Simulation summary

Ta2WO6 [C2/m] by PET-OMat-S (machine-learned potential) (remark: doubtful) => unit cell volume 222.1 Å³, number of formula units Z 2
Zn2SnAs3 [Cm] by MACE-MPA-0 (machine-learned potential) => unit cell volume 305.4 Å³, number of formula units Z 2, volume per atom 25.45 Å³
Lu10Mn12CuC18 [Cm] by DFT (r2SCAN) => unit cell volume 990.6 Å³, number of atoms in the cell 82
LuCl2Br [C2/m] by optB88-vdW => unit cell volume 461.2 Å³, number of atoms in the cell 16